Calculated properties

According to r2SCAN+rVV10, PrFrSe4 (P4/nbm) (remark: 4f levels left out) has an energy above hull (E_hull) of 0.0 meV per atom, a theoretical density of 5.97 g/cm3 and a formation energy per atom including spin-orbit coupling of -1.366 eV per atom.

At the r2SCAN+rVV10 level, Nb3PoAt7 (P3m1) shows a mean atoms-in-molecules (AIM) basin volume for Nb of 17.0 Å^3, a mean atoms-in-molecules (AIM) basin volume for Po of 36.8 Å^3 and a mean atoms-in-molecules (AIM) basin volume for At of 42.3 Å^3.

At the r2SCAN with HSE06 band edges level, Cl on O's site in CsSi(P2O7)F (P21) (site 2a at 0.3 0.39 0.41, in the growth that favours it most) (remark: further charges may be stable) shows a defect formation energy of the +1 charge state for EF at the valence band edge of -2.21 eV, a defect formation energy of the 0 charge state for EF at the valence band edge of 2.12 eV and a defect formation energy of the -1 charge state for EF at the valence band edge of 5.84 eV.

According to vdW-DF-C09, InAu5S4 (P-1) (remark: doubtful: it includes the strain energy of another functional's geometry) has an E_f of -0.05 eV per atom.

According to r²SCAN, Rh3Mn (Pm-3m) has a G of 114 GPa, a Young's modulus E of 292 GPa, a Poisson ratio of 0.28, a theoretical density of 11 g/cm3, a bulk modulus of 219 GPa and a universal anisotropy index A^U of 0.69.

At the r²SCAN level, Ga6AgLa (P4/mmm) shows a ρ × λ (worst axis) of 33.6 ×10⁻¹⁶ Ω m².

At the r2SCAN, with independent particles level, Sn4CoMn (I4/m) shows an optical constant k of the film at 193 nm of 2.43, a thin-film refractive index (n) at λ = 193 nm of 0.77 and a thickness for OD 3 at 193 nm of 47 nm.

At the r2SCAN+rVV10 shifted to the HSE06 gap level, VK2Te3 (P-1) shows a calculated optical absorption onset relative to Eg of 0.01 eV, a direct optical absorption onset E_onset at 10 μm⁻¹ of 1.86 eV, a direct absorption coefficient at 589 nm of 17 per μm and a limiting efficiency of a 0.5-micrometre-thick solar cell based on the direct absorption spectrum of 32.7 %.

According to rev-vdW-DF2, Pd2SrSiAs (I4mm) has a lowest optical-branch frequency at the BZ center (negative for an imaginary mode) of 72.97 cm-1.

According to r2SCAN+rVV10, C13H8Co2MoO7 (P-1) has an electron effective mass mn* (density of states) of 17 mₑ, an effective conduction band density of states (300 K) of 1.8e+21 cm⁻³, an energy separation to the next conduction band of 0.25 eV, an effective hole mass for density of states calculations of 17 mₑ, an effective density of states in the valence band at 300 K of 1.7e+21 cm⁻³ and an E(VB) − E(VB−1) of 0.11 eV.

At the r²SCAN level, Nb3NaO8 (Ibam) (remark: without LO-TO splitting) shows a highest-frequency Γ mode without LO–TO splitting of 863 cm-1.

According to r²SCAN, L12 Pt3Er has an Im ε_inter at ħω = 0.5 eV of 12, an Im ε_inter at ħω = 0.75 eV of 17, an Im ε_inter at ħω = 1 eV of 13, an Im ε_inter at ħω = 1.25 eV of 16, an Im ε_inter at ħω = 1.5 eV of 20 and an Im ε_inter at ħω = 2 eV of 16.

According to r2SCAN with spin–orbit coupling, Er2Mo2C3 (C2/m) (remark: The undoped crystal's own electrons and holes change the coefficient by 10 μV/K or more up to 10²¹ per cm³ at 300 K, up to 10²¹ at 600 K and up to 10²¹ at 900 K, and the second set's often at heavier doping and lower temperature too. Those values, of which some even have their sign reversed, hang on the overlap, and on giving electrons and holes the same relaxation time. r2SCAN can close a real gap) has a smallest principal value of intrinsic σ/τ at 300 K of 110 ×10¹⁸ per Ω m s, a smallest principal value of intrinsic σ/τ at 600 K of 110 ×10¹⁸ per Ω m s and a smallest principal value of intrinsic σ/τ at 900 K of 120 ×10¹⁸ per Ω m s.

At the r2SCAN with spin–orbit coupling level, holes in Bi2SrF8 (C2/m) shows a thermopower at 600 K for a doping level of 1e+18 cm⁻³ of 718 uV/K, a thermopower at 600 K for a doping level of 1e+19 cm⁻³ of 520 uV/K, a thermopower at 600 K for a doping level of 1e+20 cm⁻³ of 323 uV/K and a thermopower at 600 K for a doping level of 1e+21 cm⁻³ of 136 uV/K.

According to r2SCAN+U, orthorhombic perovskite USrO3 has an E_f of -3.45 eV per atom. Experiment gives USrO3 (Pnma) a formation enthalpy of -1672.6 kJ/mol (298.15 K).

According to r²SCAN, Ga4ZnIr3Y2 (P-4m2) has an unscreened Drude ħω_p of 4.44 eV, a minimum Drude plasma frequency over polarization directions of 2.46 eV, a first (lowest) plasmon energy of 15.02 eV, a plasmonic FOM (−Re ε/Im ε) at 633 nm of 0.45, a solar absorptivity of the opaque material of 37 % and a VLT (10 nm film) of 32 %.